First-principles data

| Crystal | Symmetry | Functional | Remark | Result |
|---|---|---|---|---|
| tetragonal MnO2Pd | P4/mmm | PBE | - | net magnetic moment 0.00 μB per formula unit |
| orthorhombic GaIrRe2 | Cmcm | r2SCAN | - | net magnetic moment 0.00 μB per formula unit |
| rhombohedral GaGe3Mn4 | R3 | BEEF-vdW | other calculations of this phase find no net moment | total spin moment 7.33 μB/formula unit |
| CsCuUTe3 | Cmcm | r2SCAN+rVV10 | - | total magnetic moment 0.00 μB per formula unit |